## La4NiGa3 [Pmm2, No. 25]
DFT-r2SCAN results
total magnetic moment per formula unit: 0.00 μB

## KV2F7 [Cmmm]
DFT-r2SCAN results
net moment: 0.00 μB/formula unit